| Compound | Space group | System | Functional | Remark | Unrelaxed defect formation energy [eV] | Total magnetic moment change ΔM [Bohr magnetons] |
|---|---|---|---|---|---|---|
| Ga4SnSb2Te | I-42m | neutral vacant Sn site (Vac_{Sn}), Sn-rich | r2SCAN+rVV10 | ends as Ga on Sn's site beside a vacancy of Ga | 3.65 | 0.0 |
| InPO4 | Pnma | neutral vacant P site (Vac_{P}), P-rich | DFT (r2SCAN) | - | 16.54 | 1 |
| Y3Ni7B2 (yttrium nickel boride) | P63/mmc | neutral vacant Ni site (Vac_{Ni}), site 2a at 0 0 0, Ni-rich | DFT (r2SCAN) | - | 2.09 | 0.0 |
| Bi5Ir2O12 | C2/m | neutral O vacancy, site 8j at 0.15 0.25 0.08, O-rich | DFT (r2SCAN) | - | 2.78 | 0.5 |